Calculated properties

rutile GeO2 in P42/mnm, interstitial Ge, in the growth that favours it most by r²SCAN with HSE06 band edges (remark: further charges may be stable) → defect formation energy of the 0 charge state for E$_F$ at the valence band edge 8.06 eV
SrLaSbTe in R3m, Sb vacancy, in the growth that favours it most by r²SCAN+rVV10 with HSE06 band edges (remark: further charges may be stable) → defect formation energy of the +3 charge state for E$_F$ at the valence band edge -0.65 eV, defect formation energy of the +2 charge state for E$_F$ at the valence band edge -0.58 eV, defect formation energy of the +1 charge state for E$_F$ at the valence band edge 0.27 eV, defect formation energy of the 0 charge state for E$_F$ at the valence band edge 1.16 eV